Compound	Symmetry	Theory	Energy above the ground-state hull [meV atom⁻¹]	E_coh per atom [eV atom⁻¹]	DOS at E_F [per eV per atom]	Bare electronic specific heat coefficient γ [mJ/(mol K²)]	Volumetric mass density [g/cc]
Cr2Rh2N	R-3m	DFT (r2SCAN)	134	4.83	0.71	8.35	9.34